Calculated properties

PET-OMAD-S (machine-learned potential) predicts that Cd2Zn2SSe3 (R3m) has a unit cell volume (hexagonal axes, 24 atoms) of 583.7 Å³.
PET-MAD-S 1.6 (machine-learned potential) predicts that SnC (P63mc) has a unit cell volume (8 atoms) of 128.6 Å³.
r2SCAN predicts that Ir2GaGe2 (P-4c2) has a unit cell volume of 315.8 Å³ and a number of formula units Z of 4.
MACE-MPA-0 (machine-learned potential) gives Ba2AuP (Fm-3m) a unit cell volume of 502.1 Å³ and a number of atoms in the cell of 16.
PET-OMat-S (machine-learned potential) gives CoNiSi2 (Pmm2) a unit cell volume of 45.65 Å³ and a number of atoms in the cell of 4.
r2SCAN predicts that RaMg2S3 (Immm) has a unit cell volume (Z = 2) of 287.0 Å³.
r²SCAN+rVV10 gives Lu2IrIn (Fm-3m) a unit cell volume (Z = 4) of 335.0 Å³ and a volume per atom of 20.94 Å³.
PBEsol gives TaZr2N3 (I4/mmm) a unit cell volume (Z = 2) of 135.9 Å³.
r2SCAN gives YTa2Ga4 (I4/mmm) a unit cell volume (Z = 2) of 248.7 Å³.
GFN1-xTB (tight binding) predicts that Al5P2As2Sb (I-4m2) has a unit cell volume of 441.7 Å³, a number of formula units Z of 2 and a volume per atom of 22.08 Å³.
r²SCAN+rVV10 gives Ca2Si3O8 (C2/m) a unit cell volume of 267.8 Å³ and a number of atoms in the cell of 26.
EAM (force field) gives TaW4Mo5 (P4/mmm) a unit cell volume of 160.4 Å³ and a number of atoms in the cell of 10.
r2SCAN gives Nb (Im-3m) a unit cell volume of 36.02 Å³ and a number of atoms in the cell of 2.
PBE predicts that TiNb2CN2 (P-6m2) has a unit cell volume (6 atoms) of 64.77 Å³.
PET-OMAD-S (machine-learned potential) gives K2Cu2SiC3 (I4mm) a unit cell volume (16 atoms) of 399.8 Å³ and a volume per atom of 24.99 Å³.
PBE predicts that Ca2Pb (Pnma) has a unit cell volume (Z = 4) of 397.1 Å³.
PET-OMat-S (machine-learned potential) gives Au3In2Sn (C2/m) a unit cell volume of 272.4 Å³ and a number of formula units Z of 2.
r2SCAN gives BaCu2O2 (I4_1/amd) a unit cell volume of 329.8 Å³ and a number of formula units Z of 4.
PET-OMAD-S (machine-learned potential) predicts that GaScAl2N4 (I-4m2) has a unit cell volume of 150.2 Å³ and a number of atoms in the cell of 16.
r2SCAN gives ScHfRu2 (Fm-3m) a unit cell volume of 264.0 Å³ and a number of atoms in the cell of 16.
r2SCAN gives Nd2O2(CN2) (P6_3/mmc) a unit cell volume (Z = 2) of 219.8 Å³.
PBEsol predicts that CdZnTe2 (Cm) has a unit cell volume of 495.7 Å³ and a number of formula units Z of 4.
PBE+D3(BJ) predicts that Mg3Ga2O5Cl2 (I4/mmm) has a unit cell volume (Z = 2) of 320.5 Å³ and a volume per atom of 13.36 Å³.
r2SCAN predicts that Cd2AlTaO6 (R3) has a unit cell volume (hexagonal axes) of 354.6 Å³ and a number of formula units Z of 3.
r2SCAN predicts that L12 CrPt3 (Pm-3m) has a unit cell volume of 59.12 Å³ and a number of formula units Z of 1.
r²SCAN+D4 gives Au2TeO6 (P21/c) a unit cell volume (Z = 2) of 218.0 Å³ and a volume per atom of 12.11 Å³.
PBEsol gives Sr5Bi3 (P6_3/mcm) a unit cell volume of 596.4 Å³ and a number of atoms in the cell of 16.
MACE-MPA-0+D3(BJ) (machine-learned potential) gives AgCoSeS (Cm) a unit cell volume of 424.4 Å³ and a number of atoms in the cell of 24.
rVV10 predicts that Fe3S4 (R-3m) has a unit cell volume (hexagonal axes, 21 atoms) of 318.2 Å³.
PBEsol predicts that ScVAlAs (Pmn2_1) has a unit cell volume (8 atoms) of 130.1 Å³.
r²SCAN+U predicts that Pu7PBr12 (R-3) has a unit cell volume (hexagonal axes, 60 atoms) of 2092 Å³.
PBE gives pyrochlore In2Ge2O7 a unit cell volume (88 atoms) of 963.9 Å³ and a volume per atom of 10.95 Å³.